We ran r2SCAN+rVV10 on I5 Pt1 Tl2 (space group Fmmm, No. 69) and found that its reflectance dip wavelength is 500 nm and its minimum reflectance of the dip is 18 %.
We ran r2SCAN with HSE06 band edges on an Ag monovacancy in Ag2 Al1 B1 Se4 (space group I-4, No. 82) (growth environment most conducive to this defect, lattice site 2c (0, 0.5, 0.25)) and found that its defect formation energy at the valence band maximum (q = 0) is 0.87 eV and its defect formation energy at the valence band maximum (q = -1) is 0.99 eV.
We ran r2SCAN+rVV10 on a film of NdSb(100) (Fm-3m) on PtSi(011) (Pnma) and found that its work of separation (WoS) is 1.43 J/m², its d_min (film–substrate) is 2.55 Å and its work function of NdSb minus that of PtSi is -1.02 eV.
We ran r2SCAN+rVV10 on C11H9N5S (space group P-1, No. 2) and found that its effective mass of holes at 6° to the b-axis is 4.4 m_0 and its effective mass of holes at 12° to the bc-plane normal is 50 m_0.